First-principles data

compound, symmetry, system, method, force from third-order IFCs as % of that from second-order IFCs at classical thermal displacements, Γ_4ph as a percentage of Γ_total for heat-carrying phonons, Wigner coherence term as a percentage of total κL
In3AsTe3, No. 8, at 600 K, r2SCAN+rVV10, 28, 34, 8